Simulation summary

crystal & symmetry & method & result \\
\hline
FeIr3 & Imm2 & r²SCAN & mean Bader charge (Fe) 0.83 e; mean Bader charge (Ir) -0.28 e \\
cubic TiFeIrAl & F-43m & r²SCAN & mean Bader charge (Ti) 1.50 e; mean Bader charge (Fe) -0.64 e; mean Bader charge (Ir) -2.91 e; mean Bader charge (Al) 2.05 e \\
tetragonal CaPd2GeSi & P4/nmm & r²SCAN & mean Bader charge (Ca) 1.44 e; mean Bader charge (Pd) -0.90 e; mean Bader charge (Ge) 0.00 e; mean Bader charge (Si) 0.36 e \\
tetragonal LiCdZnF6 & P42nm & r²SCAN & mean Bader charge (Li) 0.93 e; mean Bader charge (Cd) 1.60 e; mean Bader charge (Zn) 1.67 e; mean Bader charge (F) -0.70 e \\
monoclinic Ag5AsS5 & C2/m & r²SCAN & mean Bader charge (Ag) 0.48 e; mean Bader charge (As) 0.89 e; mean Bader charge (S) -0.65 e \\
orthorhombic TaNbPt2 & Cmmm & r²SCAN & mean Bader charge (Ta) 1.18 e; mean Bader charge (Nb) 1.12 e; mean Bader charge (Pt) -1.15 e \\
rhombohedral La5Y3P8 & R-3m & r2SCAN+rVV10 & mean Bader charge (La) 1.70 e; mean Bader charge (Y) 1.87 e; mean Bader charge (P) -1.76 e \\
tetragonal Sc2ZnGe2 & P4/mbm & r²SCAN & mean Bader charge (Sc) 1.49 e; mean Bader charge (Zn) -0.29 e; mean Bader charge (Ge) -1.35 e \\